* MgZn2S3 (magnesium zinc sulfide) (Cmc2_1): r2SCAN+rVV10, without spin-orbit coupling, at 300 K electron effective mass for density of states calculations 0.23 m_e, valence-band DOS effective mass 2.15 m_e